crystal	symmetry	theory	unit cell volume (34 atoms) [Å³]	volume per atom [Å³]
lanthanum sulfate (La$_2$(SO$_4$)$_3$)	C222	DFT-r2SCAN	567.5	16.69